Calculated properties

## Al4IrEuSi2 (space group P4/mmm)
DFT-r2SCAN results
⟨q_Bader⟩(Eu): 1.30 e
⟨q_Bader⟩(Ir): -4.92 e
⟨q_Bader⟩(Al): 1.88 e
⟨q_Bader⟩(Si): -1.96 e

## C15H11IO2S (space group P-1)
r2SCAN+rVV10 results
⟨q_Bader⟩(C): 0.01 e
⟨q_Bader⟩(H): 0.07 e
⟨q_Bader⟩(O): -1.24 e
⟨q_Bader⟩(S): 1.38 e
⟨q_Bader⟩(I): 0.14 e

## V2NbSb (space group Ama2)
DFT-r2SCAN results
⟨q_Bader⟩(Nb): 0.27 e
⟨q_Bader⟩(V): 0.49 e
⟨q_Bader⟩(Sb): -1.25 e

## NiPrSb2 (space group P4/nmm)
DFT-r2SCAN results
⟨q_Bader⟩(Pr): 1.53 e
⟨q_Bader⟩(Ni): -0.33 e
⟨q_Bader⟩(Sb): -0.60 e

## PdTeSe (space group P3m1)
r2SCAN+rVV10 results
⟨q_Bader⟩(Pd): 0.02 e
⟨q_Bader⟩(Te): 0.30 e
⟨q_Bader⟩(Se): -0.32 e

## La3Pt2In3 (space group P-62m)
DFT-r2SCAN results
⟨q_Bader⟩(La): 1.47 e
⟨q_Bader⟩(Pt): -1.55 e
⟨q_Bader⟩(In): -0.44 e

## RuYLiH6 (space group F-43m)
DFT-r2SCAN results
⟨q_Bader⟩(Li): 0.90 e
⟨q_Bader⟩(Y): 1.99 e
⟨q_Bader⟩(Ru): -0.08 e
⟨q_Bader⟩(H): -0.47 e

## PtAu2 (space group I4/mmm)
DFT-r2SCAN results
⟨q_Bader⟩(Pt): -0.07 e
⟨q_Bader⟩(Au): 0.04 e

## Zn12Cu5La2 (space group R-3m)
DFT-r2SCAN results
⟨q_Bader⟩(La): 1.41 e
⟨q_Bader⟩(Cu): -0.25 e
⟨q_Bader⟩(Zn): -0.13 e

## ZnTlNaCl4 (space group P2_1/m)
r2SCAN+rVV10 results
⟨q_Bader⟩(Na): 0.89 e
⟨q_Bader⟩(Tl): 0.79 e
⟨q_Bader⟩(Zn): 1.14 e
⟨q_Bader⟩(Cl): -0.71 e

## BiNiMg4 (space group Immm)
DFT-r2SCAN results
⟨q_Bader⟩(Mg): 1.40 e
⟨q_Bader⟩(Ni): -3.13 e
⟨q_Bader⟩(Bi): -2.46 e

## Ir3Ni (space group Imm2)
DFT-r2SCAN results
⟨q_Bader⟩(Ni): 0.41 e
⟨q_Bader⟩(Ir): -0.14 e

## FeNbTa (space group I4mm)
DFT-r2SCAN results
⟨q_Bader⟩(Ta): 0.30 e
⟨q_Bader⟩(Nb): 0.45 e
⟨q_Bader⟩(Fe): -0.75 e

## NaDySe2 (space group R-3m)
r2SCAN+rVV10 results
⟨q_Bader⟩(Na): 0.86 e
⟨q_Bader⟩(Dy): 1.89 e
⟨q_Bader⟩(Se): -1.38 e

## TaNpNa2N4 (space group P2/m)
DFT-r2SCAN results
⟨q_Bader⟩(Na): 0.85 e
⟨q_Bader⟩(Np): 2.20 e
⟨q_Bader⟩(Ta): 2.56 e
⟨q_Bader⟩(N): -1.61 e

## Na2Co(HPO3)2 (space group P212121)
r2SCAN+U results
⟨q_Bader⟩(Na): 0.90 e
⟨q_Bader⟩(Co): 1.48 e
⟨q_Bader⟩(H): -0.61 e
⟨q_Bader⟩(P): 3.67 e
⟨q_Bader⟩(O): -1.57 e

## Ag3Zn2In (space group Pmmn)
DFT-r2SCAN results
⟨q_Bader⟩(Ag): -0.20 e
⟨q_Bader⟩(Zn): 0.16 e
⟨q_Bader⟩(In): 0.27 e

## Pt2Ca6O (space group P2_1/c)
DFT-r2SCAN results
⟨q_Bader⟩(Ca): 1.26 e
⟨q_Bader⟩(Pt): -3.00 e
⟨q_Bader⟩(O): -1.58 e

## Hf2ZrInC (space group P4/mmm)
DFT-r2SCAN results
⟨q_Bader⟩(Hf): 1.28 e
⟨q_Bader⟩(Zr): 1.33 e
⟨q_Bader⟩(In): -1.47 e
⟨q_Bader⟩(C): -2.44 e

## Mg2MoPd9 (space group P4/mmm)
DFT-r2SCAN results
⟨q_Bader⟩(Mg): 1.61 e
⟨q_Bader⟩(Mo): 1.09 e
⟨q_Bader⟩(Pd): -0.48 e

## Mn2RbCsCl6 (space group P6_3/mmc)
r2SCAN+U+rVV10 results
⟨q_Bader⟩(Cs): 0.88 e
⟨q_Bader⟩(Rb): 0.89 e
⟨q_Bader⟩(Mn): 1.45 e
⟨q_Bader⟩(Cl): -0.78 e

## chalcopyrite GaLiTe2
r2SCAN+rVV10 results
⟨q_Bader⟩(Li): 0.87 e
⟨q_Bader⟩(Ga): 0.74 e
⟨q_Bader⟩(Te): -0.80 e

## Cs2HgBr4 (space group P21/c)
r2SCAN+rVV10 results
⟨q_Bader⟩(Cs): 0.86 e
⟨q_Bader⟩(Hg): 0.65 e
⟨q_Bader⟩(Br): -0.59 e

## CrMoP (space group P-62m)
DFT-r2SCAN results
⟨q_Bader⟩(Mo): 0.65 e
⟨q_Bader⟩(Cr): 0.68 e
⟨q_Bader⟩(P): -1.33 e

## K5AuPoO2 (space group P4/mmm)
r2SCAN+rVV10 results
⟨q_Bader⟩(K): 0.78 e
⟨q_Bader⟩(Au): 0.01 e
⟨q_Bader⟩(Po): -1.47 e
⟨q_Bader⟩(O): -1.23 e

## Zr2BeCaN4 (space group Cmcm)
DFT-r2SCAN results
⟨q_Bader⟩(Ca): 1.52 e
⟨q_Bader⟩(Be): 1.70 e
⟨q_Bader⟩(Zr): 2.34 e
⟨q_Bader⟩(N): -1.97 e

## Ga5Ag7La (space group Imm2)
DFT-r2SCAN results
⟨q_Bader⟩(La): 1.50 e
⟨q_Bader⟩(Ag): -0.24 e
⟨q_Bader⟩(Ga): 0.04 e

## PbS (space group P6_3mc)
r2SCAN+rVV10 results
⟨q_Bader⟩(Pb): 1.03 e
⟨q_Bader⟩(S): -1.03 e

## In5ZnCa (space group P4/mmm)
DFT-r2SCAN results
⟨q_Bader⟩(Ca): 1.31 e
⟨q_Bader⟩(Zn): -0.19 e
⟨q_Bader⟩(In): -0.22 e

## Ca5Si3 (space group I4/mcm)
DFT-r2SCAN results
⟨q_Bader⟩(Ca): 1.32 e
⟨q_Bader⟩(Si): -2.20 e

## Sn4Au2Ba3 (space group C2/m)
DFT-r2SCAN results
⟨q_Bader⟩(Ba): 1.32 e
⟨q_Bader⟩(Au): -1.06 e
⟨q_Bader⟩(Sn): -0.46 e

## NpPb2RbCl8 (space group P2/m)
r2SCAN+U results
⟨q_Bader⟩(Rb): 0.87 e
⟨q_Bader⟩(Pb): 1.37 e
⟨q_Bader⟩(Np): 2.13 e
⟨q_Bader⟩(Cl): -0.72 e